formula & space group & theory & result \\
\hline
C₂Hf₈O & C2/m & r2SCAN & unit-cell volume 380.6 Å³; number of formula units Z 2; volume per atom 17.30 Å³ \\
CoNi₆W & P4/mmm & PBEsol & unit-cell volume (8 atoms) 87.99 Å³ \\
InRhTi₆ & Pm-3 & PBE & unit-cell volume 135.1 Å³; number of atoms in the cell 8 \\
TiW₃ & Immm & OFR2 & unit-cell volume 125.4 Å³; number of atoms in the cell 8 \\
Bi₄O₄STe & Cmmm & r2SCAN & unit-cell volume 383.0 Å³; number of formula units Z 2 \\
Al₄CePtSi₂ & P4/mmm & r2SCAN & unit-cell volume (8 atoms) 145.0 Å³ \\
Cr₂O₁₂S₃ & R-3 & r2SCAN+D4 & unit-cell volume (hexagonal axes) 1247 Å³; number of atoms in the cell 102 \\
Cs₂O₁₂TeW₃ & P6₃ & revTPSS & unit-cell volume (36 atoms) 592.2 Å³ \\
F₂O₆Sb₂Ti & P-3 & r2SCAN+D3(BJ) & unit-cell volume (11 atoms) 168.2 Å³ \\
MnMo₂V & F-43m & MACE-MPA-0 (machine-learned potential) & unit-cell volume (Z = 4) 224.4 Å³ \\
MoSSe & P63mc & PBE+D3(BJ) & unit-cell volume (Z = 2) 110.3 Å³ \\
AuAlS2 & I-42d & PBEsol+U & unit-cell volume 326.4 Å³; number of formula units Z 4 \\